{"compound": "Ti6PtC4", "space_group": "Cmcm, orthorhombic", "method": "DFT-r2SCAN", "mean ε2 over 800–2500 nm (interband only, no Drude term)": 39}
{"compound": "Sr3Mg2In", "space_group": "P-3m1, trigonal", "method": "DFT-r2SCAN", "mean ε2 over 800–2500 nm (interband only, no Drude term)": 21}
{"compound": "ZrRh4Al3", "space_group": "R-3m, rhombohedral", "method": "DFT-r2SCAN", "mean ε2 over 800–2500 nm (interband only, no Drude term)": 21}
{"compound": "Zr2CuAu", "space_group": "P4mm, tetragonal", "method": "DFT-r2SCAN", "mean ε2 over 800–2500 nm (interband only, no Drude term)": 19}
{"compound": "Ba3Zn2Ga3", "space_group": "Cmcm, orthorhombic", "method": "DFT-r2SCAN", "mean ε2 over 800–2500 nm (interband only, no Drude term)": 23}
{"compound": "Y4PtIn3", "space_group": "P4/mmm, tetragonal", "method": "DFT-r2SCAN", "mean ε2 over 800–2500 nm (interband only, no Drude term)": 32}
{"compound": "CaYZn10", "space_group": "Pmmm", "method": "DFT-r2SCAN", "mean ε2 over 800–2500 nm (interband only, no Drude term)": 28}
{"compound": "MnFe2Pt", "space_group": "I4/mmm, tetragonal", "method": "DFT-r2SCAN", "mean ε2 over 800–2500 nm (interband only, no Drude term)": 27}
{"compound": "TiNi3Al2", "space_group": "P-3m1, trigonal", "method": "DFT-r2SCAN", "mean ε2 over 800–2500 nm (interband only, no Drude term)": 32}
{"compound": "PdPtCu2", "space_group": "R3m, rhombohedral", "method": "DFT-r2SCAN", "mean ε2 over 800–2500 nm (interband only, no Drude term)": 33}
{"compound": "MgPd3Au2", "space_group": "Cmmm, orthorhombic", "method": "DFT-r2SCAN", "mean ε2 over 800–2500 nm (interband only, no Drude term)": 24}
{"compound": "IrInGe", "space_group": "Pnma, orthorhombic", "method": "DFT-r2SCAN", "mean ε2 over 800–2500 nm (interband only, no Drude term)": 37}
{"compound": "SrLaAu10", "space_group": "Pmmm, orthorhombic", "method": "DFT-r2SCAN", "mean ε2 over 800–2500 nm (interband only, no Drude term)": 29}
{"compound": "CoRh4ZnGa2", "space_group": "P4/mmm, tetragonal", "method": "DFT-r2SCAN", "mean ε2 over 800–2500 nm (interband only, no Drude term)": 28}
{"compound": "YMg4Ga2", "space_group": "P42/mnm, tetragonal", "method": "DFT-r2SCAN", "mean ε2 over 800–2500 nm (interband only, no Drude term)": 39}
{"compound": "Ba2MgGa3Al4", "space_group": "P-4m2, tetragonal", "method": "DFT-r2SCAN", "mean ε2 over 800–2500 nm (interband only, no Drude term)": 31}